Simulation summary

1. WNi [I41/amd]: r2SCAN cell volume V 106.6 Å³, number of atoms in the cell 8
2. hexagonal Ti3W3Ge2Si [P-62m]: HISS unit cell volume 136.2 Å³, number of formula units Z 1
3. monoclinic Sc2Cr2CSi2 [C2/m]: PBEsol cell volume V (Z = 2) 194.7 Å³, volume per atom 13.91 Å³
4. TaNbC [P3m1]: SCAN unit cell volume (3 atoms) 41.43 Å³